Within BEEF-vdW, Pb3SSe2 (C2/c) is found to have a unit cell volume (Z = 4) of 716.4 Å³ and a volume per atom of 29.85 Å³. Within PET-MAD-S 1.6 (machine-learned potential), ordered Ti$_{0.5}$Zr$_{0.5}$SnAs (P4mm, #99) is found to have a cell volume (6 atoms) of 124.8 Å³. Within r²SCAN, CuRh2Se4 (Fd-3m) is found to have a unit cell volume of 1095 Å³ and a number of atoms in the cell of 56. Within RPBE, MgC$_{2}$ (magnesium acetylide) (C2/c, #15) is found to have a unit cell volume (Z = 4) of 154.2 Å³. Within PET-OMat-S (machine-learned potential), Hf1 Ir4 Sc1 (F$\bar{4}$3m, #216) is found to have a unit cell volume of 404.6 Å³ and a number of formula units Z of 4. Within PBE+U, La5 Ni1 O16 Sb3 (P$\bar{1}$, #2) is found to have a unit cell volume of 348.5 Å³ and a number of formula units Z of 1. Zn2Si2AsP3 (C2) was studied in PET-OMAD-S (machine-learned potential), where its unit cell volume equals 309.2 Å³, its number of formula units Z equals 2 and its volume per atom equals 19.32 Å³. Within r2SCAN+rVV10, ordered CsSr$_{0.5}$Ca$_{0.5}$I$_{3}$ (Fm$\bar{3}$m, #225) is found to have a cell volume (40 atoms) of 1935 Å³.